Computed values

Compound	Method	Remark	Mass density [g/cm3]
amorphous Si0.47Y0.31Al0.22O1.735	r2SCAN+rVV10	a learned potential made the glass	3.51